{"compound": "monoclinic Ti2Pd4Zn3", "space_group": "C2/m, no. 12", "method": "r²SCAN", "field gradient Vzz (Ti) [×10²¹ V/m²]": 2.26, "field gradient's asymmetry (Ti)": 0.27, "quadrupole coupling size (Ti) [MHz]": 13.5, "highest NQR line (Ti) [MHz]": 2.87}